Computed values

SrCaAg2As2 (P-3m1)
functional: DFT-r2SCAN
E_hull: 19 meV/atom
E_coh per atom: 3.45 eV/atom
density: 5.79 g cm⁻³

SrGa₂P₂ (R3̄m), electron carriers
functional: r2SCAN with spin–orbit coupling
remark: The undoped crystal's own electrons and holes change the coefficient by 10 μV/K or more up to 10¹⁹ per cm³ at 600 K and up to 10¹⁹ at 900 K, and the second set's often at heavier doping and lower temperature too. Those values hang on the gap, and on giving electrons and holes the same relaxation time. r2SCAN usually makes a gap too narrow. HSE06 gives these bands a gap of 0.56 eV
maximum power factor per unit relaxation time (PF/τ) at 300 K: 18 ×10¹⁰ W/(m K² s)
maximum power factor per unit relaxation time (PF/τ) at 600 K: 47 ×10¹⁰ W/(m K² s)
maximum power factor per unit relaxation time (PF/τ) at 900 K: 81 ×10¹⁰ W/(m K² s)

Na24Er7GaBr48 (P-1)
functional: r2SCAN+rVV10
density: 4.16 g cm⁻³
energy relative to competing phases: 16 meV/atom

KBe₂B₃O₇ (C2/c), at 600 kelvin
functional: DFT-r2SCAN
phonon frequency below which 90% of the heat is carried for a grain size of 100 nm: 708 1/cm

AgV₂(PO₄)(P₂O₇) (C2/c)
functional: r2SCAN+U
O 2p orbital occupancy per atom: 5.0
occupied O 2p band center relative to the valence band maximum: -4.76 eV

BiAl₂Se₄ (P4/nnc), (211)-oriented surface
functional: r2SCAN+rVV10
surface energy: 0.48 J/m^2

YAl2N3 (Amm2)
functional: DFT-PBEsol
m_e*: 0.21 m_0

TaVO₅ (C2/c), substitutionally disordered alloy
functional: DFT-HSE06
computed band gap with SOC: 3.04 eV

In₄Se₃S (P6₃mc)
functional: HSE06 with spin–orbit coupling
thermopower of the undoped material at 900 K assuming DOS-proportional scattering: -681 μV/K

W₂MoTe₄Se₂ (P3m1)
functional: r2SCAN shifted to the HSE06 gap with spin–orbit coupling
computed absorption onset relative to the band gap: 0.73 eV
photon energy hν at the 10 per micron onset of direct absorption: 1.70 eV
direct optical absorption coefficient α at λ = 589 nm: 27 per μm
ideal PCE at 0.5 μm absorber thickness (direct transitions only): 8.0 %

ThHg₂ (P6₃/mmc)
functional: DFT-r2SCAN
elastic stiffness constant C11: 148 GPa
elastic stiffness constant C12: 85.8 GPa
elastic stiffness constant C13: 56.9 GPa
elastic stiffness constant C33: 113 GPa
elastic stiffness constant C44: 48.6 GPa

W₇MoSe₁₆ (P6̄m2), p-type conduction
functional: HSE06 with spin–orbit coupling
S at carrier concentration 1e+18 cm⁻³ and T = 900 K: 654 μV/K
S at carrier concentration 1e+19 cm⁻³ and T = 900 K: 457 μV/K
S at carrier concentration 1e+20 cm⁻³ and T = 900 K: 263 μV/K
S at carrier concentration 1e+21 cm⁻³ and T = 900 K: 91 μV/K

C₅H₄BF₃N₂O₃ (Pca2₁)
functional: r2SCAN+rVV10
average Bader volume of C: 10.1 Å³
average Bader volume of H: 5.2 Å³
average Bader volume of B: 1.1 Å³
average Bader volume of O: 15.6 Å³
average Bader volume of N: 8.0 Å³
average Bader volume of F: 16.6 Å³

HfVSb (I4/mmm), 121Sb Mössbauer spectrum
functional: DFT-r2SCAN
Sb isomer shift δ (vs. InSb): 2.82 mm/s
signed quadrupole coupling constant (QCC) of Sb: -0.06 mm/s
EFG V_zz (Sb): 0.142 ×10²¹ V/m²
asymmetry parameter of the electric field gradient at Sb: 0.00

La6Si7Br3 (Pmmn), (010) surface, ending in La over Br
functional: DFT-r2SCAN
electron work function: 2.42 eV

W₃MoSe₄S₄ (P3m1), at 300 kelvin
functional: r2SCAN+rVV10
κ_L,a: 95 W/(m K)
b-direction phonon thermal conductivity k_ph: 95 W/(m K)
lattice thermal conductivity κ_l in the c direction: 1.6 W/(m K)

Mg₄NiPt₅ (P4/mmm)
functional: DFT-r2SCAN
L* value: 82
a* (CIELAB colour): 2
b* (CIELAB color): 4
CIELAB chroma C*: 4

La₂Ru₂Cu (Immm)
functional: DFT-r2SCAN
Cu 3d orbital occupancy per atom: 9.7
barycentre of the filled part of the Cu 3d band referenced to the Fermi energy: -2.92 eV

YCu3P2 (P-3m1)
functional: revTPSS
remark: doubtful: it includes the strain energy of another functional's geometry
ΔH_f: -0.61 eV/atom

amorphous Ga2O3, P on Ga's site
functional: DFT-HSE06
remark: this method failed its lab check; a learned potential made the glass; often metastable
CTL standard deviation across sites, (0/-1), relative to E_VBM: 0.34 eV

ScZrMnNi₃ (R3m)
functional: DFT-r2SCAN
EFG V_zz (Sc): 0.64 ×10²¹ V/m²
asymmetry parameter of the electric field gradient at Sc: 0.00
unsigned quadrupole coupling constant (QCC) of Sc: 3.41 MHz
highest pure quadrupole resonance frequency of scandium: 0.730 MHz
EFG V_zz (Zr): 1.83 ×10²¹ V/m²
asymmetry parameter of the electric field gradient at Zr: 0.00

InSb/In₀.₈₁₂₅Al₀.₁₈₇₅Sb heterojunction grown on InSb(001)
functional: HSE06 with spin–orbit coupling
conduction-band offset (In₀.₈₁₂₅Al₀.₁₈₇₅Sb minus InSb): 0.189 eV
valence-band offset (InSb minus In₀.₈₁₂₅Al₀.₁₈₇₅Sb): 0.042 eV
computed E_g(InSb): 0.077 eV
computed E_g(In₀.₈₁₂₅Al₀.₁₈₇₅Sb): 0.309 eV

PtSnSe₄ (P2/m)
functional: r2SCAN with spin–orbit coupling
remark: The undoped crystal's own electrons and holes change the coefficient by 10 μV/K or more up to 10¹⁸ per cm³ at 600 K and up to 10¹⁹ at 900 K, and the second set's often at heavier doping and lower temperature too. Those values hang on the gap, and on giving electrons and holes the same relaxation time. r2SCAN usually makes a gap too narrow. HSE06 gives these bands a gap of 0.86 eV
undoped electrical conductivity over relaxation time at 300 K: 0.00013 ×10¹⁸ per Ω m s
undoped electrical conductivity over relaxation time at 600 K: 0.064 ×10¹⁸ per Ω m s
undoped electrical conductivity over relaxation time at 900 K: 0.61 ×10¹⁸ per Ω m s

InAl2P3 (P3m1)
functional: DFT (LDA)
computed electronic band gap: 1.20 eV